Task: estimate the r²SCAN result for CsTi<sub>2</sub>TaS<sub>6</sub>(11-20) (No. 193).
Answer: surface formation energy 0.36 J/m^2

Task: estimate the r²SCAN+rVV10 result for trigonal S2SeTeW2 (No. 156).
Answer: Pugh's ductility index (B/G) 1.41, P-wave velocity V<sub>P</sub> 3.51 km s⁻¹, transverse sound velocity 2.12 km s⁻¹, average sound velocity 2.34 km s⁻¹, T<sub>Debye</sub> 255 K and glass limit of κ<sub>lat</sub> 0.58 W/(m·K)

Q: What does r²SCAN give for GeIr2O5 (Pmc21)?
A: The maximum atomic magnetic moment μ<sub>max</sub> is 0.20 μ_B, the μ_0M_s is 0.00 T, the Fermi-level spin polarization magnitude is 0.00 % and the E(lowest non-FM order) − E(FM) is -9 meV per magnetic atom.

Task: estimate the r²SCAN result for ScPtSi<sub>2</sub> (No. 62).
Answer: density of states at the Fermi level 0.37 per eV per atom

Task: estimate the HSE06 with spin–orbit coupling result for Zr3Pd4Bi2Sb2 (I-42m).
Answer: thermopower S (undoped, a direction, 300 K) -224 μV K⁻¹, thermopower S (undoped, a direction, 600 K) -42 μV K⁻¹, thermopower S (undoped, a direction, 900 K) -6 μV K⁻¹, thermoelectric power of the undoped crystal parallel to the c axis at 300 K -912 μV K⁻¹, thermoelectric power of the undoped crystal parallel to the c axis at 600 K -540 μV K⁻¹ and thermoelectric power of the undoped crystal parallel to the c axis at 900 K -383 μV K⁻¹

Task: estimate the r²SCAN+rVV10 result for Ga<sub>2</sub>Se<sub>5</sub> (No. 87) (at 600 K).
Answer: lattice thermal conductivity κ<sub>L</sub> in the a direction 1.4 W/(m·K), lattice contribution to the b-axis thermal conductivity 1.4 W/(m·K) and phonon thermal conductivity parallel to c 2.4 W/(m·K)

Q: What does r²SCAN give for SrCaLa<sub>2</sub>Ni (No. 123)?
A: The strontium electric field gradient (V<sub>zz</sub>) is -0.59 ×10²¹ V/m², the electric field gradient asymmetry η at the strontium nucleus is 0.00, the Sr quadrupolar coupling magnitude is 4.34 MHz, the highest-frequency Sr NQR line is 0.723 MHz, the calcium electric field gradient (V<sub>zz</sub>) is -5.59 ×10²¹ V/m² and the electric field gradient asymmetry η at the calcium nucleus is 0.00.

Q: What does DD-RSH-CAM give for nickel in an interstitial position (Ni<sub>i</sub>) in rhombohedral barium titanate (remark: further charges may be stable)?
A: The emission bandwidth at 300 K for hole capture by a center of charge +1 is 0.83 eV.

Task: estimate the r²SCAN result for Ho<sub>5</sub>NiPb<sub>3</sub> (No. 193).
Answer: intensity reflection coefficient at 450 nm 51 %, intensity reflection coefficient at 550 nm 44 %, intensity reflection coefficient at 633 nm 50 % and intensity reflection coefficient at 650 nm 50 %

Task: estimate the r²SCAN result for Fe<sub>3</sub>Ni(1 1 0) (No. 225).
Answer: vacuum work function 4.82 eV

Q: What does GGA-PBEsol give for La<sub>2</sub>PdGa (No. 123)?
A: The atomic volume is 24.7 Å³ per atom.

Task: estimate the r²SCAN result for Li<sub>2</sub>GaBO<sub>4</sub> (No. 82).
Answer: distance to the convex hull 31 meV/atom, E<sub>coh</sub> 5.30 eV atom⁻¹ and crystallographic density D<sub>x</sub> 3.70 g/cm^3

Task: estimate the r²SCAN+rVV10 result for potassium bismuth sulfide (No. 166).
Answer: distance to the convex hull 0.0 meV/atom, E<sub>coh</sub> 3.36 eV atom⁻¹, crystallographic density D<sub>x</sub> 4.84 g/cm^3 and formation enthalpy with spin-orbit coupling -0.863 eV atom⁻¹

Task: estimate the evGW0 result for chalcopyrite BeSnAs2 (I-42d).
Answer: calculated bandgap energy 1.56 eV

Q: What does r²SCAN+rVV10 give for LaY2Se4 (Cmcm)?
A: The E<sub>f</sub> is -2.24 eV atom⁻¹.

Task: estimate the r²SCAN with HSE06 band edges result for Cu on Be's site in BeSeO3·H2O (P212121).
Answer: zero-phonon line energy E<sub>ZPL</sub> for capture of a hole by the defect with charge -1 3.52 eV, Franck-Condon shift d<sub>FC</sub> for capture of a hole by a center of charge -1 1.13 eV, average phonon energy for hole capture in charge state -1 80 meV, PL peak position for radiative hole capture by the -1 charge state 2.38 eV and emission bandwidth at 300 K for hole capture by a center of charge -1 0.74 eV

Q: What does r²SCAN give for Tm3Ir (Pnma)?
A: The E<sub>f</sub> is -0.71 eV atom⁻¹.

Task: estimate the the study of adsorption in HSE06 (starting from r²SCAN's structures) result for Cs<sub>2</sub>MnCl<sub>4</sub>F<sub>2</sub>(1 0 1) (No. 139).
Answer: ΔE<sub>ads</sub>(CO) at the HSE06 level -0.08 eV

Task: estimate the r²SCAN result for BiIrS (No. 198).
Answer: S quadrupolar coupling magnitude 1.18 MHz and highest-frequency S NQR line 0.590 MHz

Task: estimate the r²SCAN result for Ti3InN (Pm-3m).
Answer: E<sub>f</sub> -0.98 eV atom⁻¹

Task: estimate the optB86b-vdW result for MgAl<sub>5</sub> (No. 63).
Answer: E<sub>f</sub> 0.02 eV atom⁻¹

Q: What does r²SCAN+rVV10 give for manganese bismuth telluride (No. 166)?
A: The barrier height for layer gliding is 2.33 meV/Å² and the sliding barrier ΔE<sub>slide</sub> (larger value if there are two inequivalent gaps) is 2.33 meV/Å².

Q: What does r²SCAN+rVV10 shifted to the HSE06 gap give for CrAsS3 (Pnma)?
A: The zero-frequency electronic refractive index is 3.07, the ε<sub>∞</sub> is 9.40, the refractive index at a wavelength of 589 nm is 3.61, the optical anisotropy Δn in the long-wavelength limit is 0.136, the birefringence at 589 nm is 0.236 and the photon energy hν at the 1 per micron onset of direct absorption is 1.98 eV.

Task: estimate the HSE result for BaUNpS6 (P-31c).
Answer: calculated smallest direct gap 2.18 eV

Task: estimate the r²SCAN result for Pr3UO6Cl3 (P63/m) (at 600 K).
Answer: cutoff frequency for 50% of the phonon heat transport 48 cm^-1 and cutoff frequency for 90% of the phonon heat transport 420 cm^-1

Task: estimate the GGA-PBEsol result for HfCu4Pt (F-43m).
Answer: calculated bandgap energy 0.00 eV

Task: estimate the HSE result for K<sub>3</sub>Sr(BO<sub>3</sub>)<sub>2</sub> (No. 164).
Answer: largest absolute integrated magnetization in any O atomic sphere 0.12 μ_B

Task: estimate the r²SCAN result for Y<sub>2</sub>Mn<sub>2</sub>Zn<sub>15</sub> (No. 166).
Answer: E<sub>f</sub> -0.26 eV atom⁻¹

Q: What does GGA-PBEsol give for CaPb<sub>3</sub>O<sub>2</sub>Po<sub>2</sub> (No. 74)?
A: The E<sub>f</sub> is -0.93 eV atom⁻¹.

Task: estimate the r²SCAN+rVV10 result for In<sub>2</sub>GaI<sub>3</sub> (No. 71).
Answer: In 5s electron count per atom (filled states) 1.9, occupied In 5s band centre relative to the VBM -3.48 eV, In 5p electron count per atom (filled states) 1.0, Ga 4s electron count per atom (filled states) 2.0, occupied Ga 4s band centre relative to the VBM -4.38 eV and Ga 4p electron count per atom (filled states) 1.1

Q: What does r²SCAN give for Ti<sub>6</sub>Nb<sub>3</sub>Au (No. 11)?
A: The E<sub>f</sub> is -0.07 eV atom⁻¹.

Task: estimate the r²SCAN+D3(BJ) result for VMoS<sub>2</sub>Se<sub>2</sub> (No. 8).
Answer: total magnetic moment per atom 0.15 μB per atom